With DFT-r2SCAN, we obtain for CsGeB3O7 (Pna2_1) a powder d of 0.69 pm/V, a largest d with pump and harmonic polarised alike of 1.28 pm/V and a Miller ratio of 0.198 pm/V.
Calculations on ordered Cd0.75Zn0.25S (P-43m) with DFT-r2SCAN yield a rms displacement along one axis at 298 K (Cd) of 0.128 Å, a rms displacement along one axis at 298 K (Zn) of 0.120 Å and a rms displacement along one axis at 298 K (S) of 0.112 Å.
Calculations on Ru19Tb5P12 (P-62m) with DFT-r2SCAN yield a nearest neighbours (Ru–P) of 2.26 Å, a nearest neighbours (Tb–P) of 2.97 Å and a nearest neighbours (Tb–Ru) of 3.03 Å.
With Ziman's formula (on r²SCAN's electron-phonon coupling, with PBEsol's spin-orbit correction), we obtain for Al7Hf6 (R-3m) a rise of the phonon-limited resistivity with temperature at 300 K of 0.365 % per K.
With r²SCAN+rVV10, we obtain for SnGeAsP (P3m1) a states at Fermi level with spin-orbit coupling of 0.019 per eV per atom.
Calculations on Mg7ZnIn12 (P-1) with DFT-r2SCAN yield a formation energy of -0.1 eV per atom.
Calculations on NaFrSO4 (P2_1/m) with DFT-r2SCAN yield an electron density of states mass of 0.45 m_e, an effective density of conduction states at 300 K of 7.6e+18 per cm³, a distance to the next conduction band of 1.33 eV, a hole mass of 12 m_e, a hole density of states mass of 16 m_e and an effective density of valence states at 300 K of 1.5e+21 per cm³.
Calculations on a configurationally random alloy of Ag0.25Cu0.75InSe2 (I-42d) with r²SCAN+rVV10 yield a mixing energy of 4.0 meV/atom, an interaction parameter of 0.086 eV per shared site, a density of 5.77 g/cm³ and a volume above Vegard's law of -0.1 %.
With DFT-r2SCAN, we obtain for Ga3Cu2Sc (Immm) a field gradient Vzz (Sc) of 2.51 ×10²¹ V/m², a field gradient's asymmetry (Sc) of 0.13, a quadrupole coupling size (Sc) of 13.4 MHz and a highest NQR line (Sc) of 2.86 MHz.
Calculations on Al3Bi5Br12 (R-3c) with r²SCAN+rVV10 yield an electrons per atom (filled shells, Bi 6s) of 1.9, a band centre from the valence band top (filled shells, Bi 6s) of -9.58 eV, an electrons per atom (filled shells, Bi 6p) of 2.7, a band centre from the valence band top (filled shells, Bi 6p) of -1.44 eV, an electrons per atom (filled shells, Al 3p) of 1.6 and an electrons per atom (filled shells, Br 4p) of 5.4.
With r²SCAN+rVV10, we obtain for tantalum(IV) selenide (TaSe2) (P6_3/mmc) an exfoliation energy of 22.1 meV/Å², an exfoliation energy of 76 meV/atom and a layer ionisation energy of 5.69 eV.
With DFT-r2SCAN, we obtain for Y2NiIr4Si3 (P-4m2) a field gradient Vzz (Y) of 2.83 ×10²¹ V/m², a field gradient's asymmetry (Y) of 0.44, a field gradient Vzz (Ni) of -0.30 ×10²¹ V/m², a field gradient's asymmetry (Ni) of 0.00, a quadrupole coupling size (Ni) of 1.18 MHz and a highest NQR line (Ni) of 0.592 MHz.
Calculations on InAl4N5 (I-4m2) with DFT-r2SCAN (remark: doubtful) yield a hole mass (harmonic mean over directions) of 0.805 m_e.
Calculations on Sn-119 Moessbauer spectrometry of SnCrTlBr6 (P312) with r²SCAN+rVV10 yield an isomer shift against CaSnO3 or SnO2 (Sn) of 4.22 mm/s, a quadrupole splitting (Sn) of -0.23 mm/s, a field gradient Vzz (Sn) of 2.83 ×10²¹ V/m² and a field gradient's asymmetry (Sn) of 0.03.
With LAK, we obtain for CoNi2Al3 (P4/mmm) a density of states within about 0.2 eV of the Fermi level of 0.426 states/eV per atom.
With r²SCAN+rVV10, we obtain for Pb(001) bonded to Li2CO3(001) (zabuyelite type) (remark: this method failed a lab check: a work of adhesion's change between two substrates) a work of separation of 0.27 J/m², a work of adhesion (at most twice the metal's surface energy) of 0.27 J/m² and a contact angle of 115 degrees.
Calculations on AgNa3Br3I (Cm) with DFT-PBEsol yield a lowest optical phonon at the zone centre (negative if imaginary) of 29.12 cm⁻¹, a mean electronic relative permittivity of 2.863 and a long-wavelength refractive index (mean over directions) of 1.692.
Calculations on the Va_Sb (q = 0) defect (site 2 of 6) in Ga5InSb6 (P1) (periodic cell with 24 atoms) with DFT-PBEsol yield a mean outward shift of the defect site's first shell of neighbours of -0.419 Å and a largest shift of a host atom of 1.429 Å.
With r²SCAN+rVV10, we obtain for GaK3Sb2 (Ibam) an energy above hull of 14 meV/atom, a cohesive energy of 2.43 eV/atom, a density of 3.21 g/cm³ and a formation energy with spin-orbit coupling of -0.529 eV/atom.
Calculations on Ag3Mg2Ca3 (P6_3/mcm) with DFT-r2SCAN yield a unscreened plasma energy of free electrons of 4.01 eV, a least unscreened plasma energy over polarisations of 3.89 eV, a lowest plasmon of 9.28 eV, a plasmonic quality −ε1/ε2 at 633 nm of 1.4, a sunlight absorbed by an opaque piece of 25 % and a daylight through a 10 nm film of 41 %.
Calculations on Ir5Zr4Mg (P4/mmm) with DFT-r2SCAN yield a formation energy of -0.8 eV per atom.
With r²SCAN+rVV10, we obtain for La4As2PSe (P2/m) an elastic constant (C46) of 21.1 GPa.
With r²SCAN with HSE06 band edges, we obtain for the N_O defect in columbite-type magnesium metaniobate (on the 8d position, fractional coordinates 0.24, 0.38, 0.42) (remark: further charges may be stable) an emission width at 300 K (electron capture at charge 0) of 0.68 eV.
With r²SCAN+rVV10, we obtain for BiPd2Sr2 (Immm) a nearest neighbours (Pd–Pd) of 2.71 Å, a nearest neighbours (Pd–Bi) of 2.88 Å and a nearest neighbours (Sr–Pd) of 3.17 Å.